DFT results

formula & symmetry & system & functional & remark & computed E_gap [eV] & experiment \\
\hline
RuSn & Pm-3m & same cell size and shape as RuAl & HSE06 & - & 0.00 & - \\
SeBr3 & Cm & under 1 GPa & GLLB-SC & - & 2.74 & - \\
Cs3IF2 & Immm & - & HSE06 & - & 5.27 & - \\
Ti4Al3 & Cmmm & - & HSE06 & - & 0.00 & - \\
Y2CdSe4 & Imma & - & HSE06 & - & 1.94 & - \\
Y2PdGe & P21/m & - & r²SCAN & - & 0.00 & - \\
Ti2NbCu6Al3 & P4/mmm & -1.5% equibiaxial strain in (001), other strain components zero & r²SCAN & - & 0.00 & - \\
Y4PdZn2Al & R-3m & (10-10) surface, 5.7 Å film & HSE06 & - & 0.00 & - \\
scheelite-type KTcO4 & I41/a & - & HSE06 & - & 4.72 & - \\
CsScS2 & R3m & (11-20) face, 9.6 Å thick film & HISS & - & 3.32 & - \\
orthorhombic Sc2Mo3O12 & - & - & HSE06 & - & 5.22 & - \\
ZnMnIn2O6 & R3 & - & HSE06 & - & 3.33 & - \\
Y4RuAg3 & P4/mmm & - & HSE06 & - & 0.00 & - \\
KTl2I3 & Immm & - & HSE06 & - & 3.29 & - \\
GaSnTe & R-3m & - & HSE06 & - & 0.00 & - \\
LaY3TeSe3At4 & Cm & - & rVV10 & doubtful: it relaxed to a cell whose proportions differ from the given one's by over 8% & 1.63 & - \\
Mg(OH)Cl & P63mc & - & HSE06 & - & 5.94 & - \\
V2O5 & P-1 & under 12 GPa & HISS & - & 3.74 & V2O5 (Pmmn) at ambient pressure: band gap 2.2 eV (indirect) \\
TaNi6In & P-6m2 & - & HSE06 & - & 0.00 & - \\
Zn4Ga4Sn & C2/m & - & r²SCAN & - & 0.00 & - \\
MgCu2Zn4 & R-3m & - & HSE06 & - & 0.00 & - \\
Be2Si2As3P & Pm & - & GGA-PBEsol & - & 0.42 & - \\
Hf2CuZn & Fm-3m & - & r²SCAN & - & 0.00 & - \\
Ra2BiIrO6 & Fm-3m & - & HSE06 & - & 1.17 & - \\